First-principles data

compound & space group & theory & result \\
\hline
BaRh$_{2}$GeP & Fmm2 & PET-OMAD-S (machine-learned potential) & volume of the unit cell 401.4 Å³; number of atoms in the cell 20 \\
YBS3 & Pna21 & HSE06 hybrid DFT & volume of the unit cell 383.2 Å³; number of formula units Z 4 \\
Zr$_{6}$CO$_{2}$ & P$\bar{3}$1m & HSE06 hybrid DFT & volume of the unit cell (Z = 1) 144.6 Å³; volume per atom 16.07 Å³ \\
Sc$_{4}$IrGa$_{12}$ & Im$\bar{3}$m & r2SCAN meta-GGA & volume of the unit cell (Z = 2) 576.3 Å³ \\
ZrV$_{4}$W & F$\bar{4}$3m & HSE06 hybrid DFT & volume of the unit cell (Z = 4) 359.0 Å³ \\
Be$_{2}$Ge & Fm$\bar{3}$m & MACE-MPA-0 (machine-learned potential) & volume of the unit cell 152.4 Å³; number of formula units Z 4 \\
Mg$_{3}$Zn$_{2}$Se$_{2}$Te$_{3}$ & Imm2 & r2SCAN meta-GGA & volume of the unit cell 576.2 Å³; number of formula units Z 2 \\
Pb$_{2}$HgH$_{6}$ & I4/mmm & r2SCAN meta-GGA & volume of the unit cell 226.0 Å³; number of formula units Z 2; volume per atom 12.55 Å³ \\
Cd3Zn5Se4Te4 & R3m & r2SCAN meta-GGA & volume of the unit cell (hexagonal axes) 1341 Å³; number of atoms in the cell 48 \\
Pr$_{3}$Pd$_{2}$Ge$_{3}$ & Cmcm & r2SCAN meta-GGA & volume of the unit cell 744.3 Å³; number of formula units Z 4 \\
Cs2SnClI5 & I4mm & PET-OMat-S (machine-learned potential) & volume of the unit cell (18 atoms) 850.9 Å³ \\
ZrSnS$_{2}$Se$_{2}$ & P$\bar{3}$m1 & vdW-DF & volume of the unit cell (6 atoms) 163.4 Å³ \\